Computed values

RbAgPb2Br6 [R3]
functional: r²SCAN+rVV10
electric field gradient Vzz at Rb: 2.70 ×10²¹ V/m²
η of the EFG at Rb: 0.00
magnitude of e²qQ/h at the Rb site: 8.71 MHz
highest-frequency Rb NQR line: 4.36 MHz
electric field gradient Vzz at Ag: 0.21 ×10²¹ V/m²
η of the EFG at Ag: 0.00

CuLuRbTe3 [Cmcm, orthorhombic]
functional: r²SCAN+rVV10
electric field gradient Vzz at Rb: -1.82 ×10²¹ V/m²
η of the EFG at Rb: 0.87
magnitude of e²qQ/h at the Rb site: 5.86 MHz
highest-frequency Rb NQR line: 3.28 MHz
electric field gradient Vzz at Lu: -6.52 ×10²¹ V/m²
η of the EFG at Lu: 0.58

NiCu3Ga [Cmcm]
functional: DFT-r2SCAN
electric field gradient Vzz at Ni: -3.50 ×10²¹ V/m²
η of the EFG at Ni: 0.75
magnitude of e²qQ/h at the Ni site: 13.7 MHz
highest-frequency Ni NQR line: 7.47 MHz
electric field gradient Vzz at Ga: -1.26 ×10²¹ V/m²
η of the EFG at Ga: 0.49

Ca2P2S6 [P2_1/c, monoclinic]
functional: DFT-r2SCAN
electric field gradient Vzz at Ca: -1.20 ×10²¹ V/m²
η of the EFG at Ca: 0.50
magnitude of e²qQ/h at the Ca site: 1.18 MHz
highest-frequency Ca NQR line: 0.247 MHz
electric field gradient Vzz at P: 0.71 ×10²¹ V/m²
η of the EFG at P: 0.87

MgRaS2 [Pmmn, orthorhombic]
functional: r²SCAN+rVV10
electric field gradient Vzz at Ra: -5.02 ×10²¹ V/m²
η of the EFG at Ra: 0.46
electric field gradient Vzz at Mg: 0.50 ×10²¹ V/m²
η of the EFG at Mg: 0.39
magnitude of e²qQ/h at the Mg site: 2.42 MHz
highest-frequency Mg NQR line: 0.706 MHz

Zn3Sc2La [P4/mmm, tetragonal]
functional: DFT-r2SCAN
electric field gradient Vzz at La: -15.5 ×10²¹ V/m²
η of the EFG at La: 0.00
magnitude of e²qQ/h at the La site: 77.3 MHz
highest-frequency La NQR line: 16.6 MHz
electric field gradient Vzz at Sc: 0.72 ×10²¹ V/m²
η of the EFG at Sc: 0.00

LaMnAl4 [Pmma]
functional: DFT-r2SCAN
electric field gradient Vzz at La: -4.18 ×10²¹ V/m²
η of the EFG at La: 0.40
magnitude of e²qQ/h at the La site: 20.8 MHz
highest-frequency La NQR line: 4.39 MHz
electric field gradient Vzz at Mn: 2.85 ×10²¹ V/m²
η of the EFG at Mn: 0.18

Zn2CuMgBa2 [Ibam, orthorhombic]
functional: DFT-r2SCAN
electric field gradient Vzz at Ba: -4.32 ×10²¹ V/m²
η of the EFG at Ba: 0.01
magnitude of e²qQ/h at the Ba site: 24.6 MHz
highest-frequency Ba NQR line: 12.3 MHz
electric field gradient Vzz at Mg: 1.51 ×10²¹ V/m²
η of the EFG at Mg: 0.32

Y3Co13B2 [P6/mmm]
functional: DFT-r2SCAN
electric field gradient Vzz at B: -0.49 ×10²¹ V/m²
η of the EFG at B: 0.00
magnitude of e²qQ/h at the B site: 0.477 MHz
highest-frequency B NQR line: 0.238 MHz

Sn3Au4MgSr2 [P-4m2, tetragonal]
functional: DFT-r2SCAN
electric field gradient Vzz at Sr: 1.54 ×10²¹ V/m²
η of the EFG at Sr: 0.32
magnitude of e²qQ/h at the Sr site: 11.4 MHz
highest-frequency Sr NQR line: 1.88 MHz
electric field gradient Vzz at Mg: 0.52 ×10²¹ V/m²
η of the EFG at Mg: 0.00

Sn7Ag2Ba3 [Cmmm, orthorhombic]
functional: DFT-r2SCAN
electric field gradient Vzz at Ag: 1.32 ×10²¹ V/m²
η of the EFG at Ag: 0.97

ReHgK2Cl8 [P2/m, monoclinic]
functional: r²SCAN+rVV10
electric field gradient Vzz at K: -1.30 ×10²¹ V/m²
η of the EFG at K: 0.69
magnitude of e²qQ/h at the K site: 1.89 MHz
highest-frequency K NQR line: 1.02 MHz
electric field gradient Vzz at Re: -6.54 ×10²¹ V/m²